Calculated properties

* SrPt2ZnIn [I-4m2]: DFT-r2SCAN bare intraband plasma frequency ħω_p 5.70 eV, minimum Drude plasma frequency over polarization directions 5.63 eV, lowest-energy plasmon 11.78 eV, localized surface plasmon resonance quality factor −ε_1/ε_2 at 633 nm 0.24, solar absorptance α_s (opaque) 37 %, visible light transmission (VLT) through a 10 nm film 35 %
* Cs2Mo7O22 [C2/c]: DFT-r2SCAN m_h* (∥ b) 1.8 m_e
* NiTiAl2 [#156]: DFT-r2SCAN e-ph resistivity at 300 K (I ∥ ab) 147.8 uOhm cm, phonon-induced electrical resistivity in the c direction at 300 K 109.1 uOhm cm, electron-phonon coupling parameter 0.903, electron mean free path at 300 K 1.892 nm
* In6S7 [#11], temp. 300 K: DFT-r2SCAN median phonon group velocity (heat-carrying modes, κ_max direction) 1.1 km/s, median lifetime of heat-carrying phonons along the direction of highest thermal conductivity 2.0 ps
* Sb-doped NiGe(010)/Ge(001) interface (Sb on Ge site), at a coverage of 1.55 × 10¹⁴ atoms cm⁻²: DFT-r2SCAN (remark: the Fermi level reaches a band edge; a lone dopant may differ; an idealized interface; this method failed its lab check) electron barrier change due to interface doping, Φ_Bn(doped) − Φ_Bn(clean) -0.15 eV
* RuPtAgAl6 [#99]: DFT-r2SCAN computed bandgap energy 0.00 eV
* CaSO4 [#198]: DFT-r2SCAN modulus of rigidity 10 GPa, modulus of elasticity 28 GPa [experimental value: CaSO4 (anhydrite, Cmcm): shear modulus = 33.6 GPa (isotropic polycrystal average), Young's modulus = 79 GPa]
* C12H14CoLiN10O2 [#15]: r²SCAN+rVV10 stiffness coefficient c11 41.0 GPa, stiffness coefficient c12 12.0 GPa, stiffness coefficient c13 25.9 GPa, stiffness coefficient c22 16.1 GPa, stiffness coefficient c23 16.5 GPa, stiffness coefficient c33 37.6 GPa
* Bi2Sc3SbO12 [#13]: DFT-HSE06 computed band-gap energy (incl. SOC) 2.97 eV
* Na2InAlS4 [#82]: DFT-r2SCAN E_form -1.27 eV atom⁻¹
* Cd3BeTe4 [#215], Al_Be, defect formation energy minimized over growth conditions: r²SCAN+rVV10 with HSE06 band edges defect formation energy E^f for a mid-gap Fermi level -0.07 eV
* HgP2 [#194]: DFT-r2SCAN computed Kane parameter E_p for the transition across the lowest direct bandgap 1.67 eV, computed energy of the absorption threshold above the fundamental gap 0.23 eV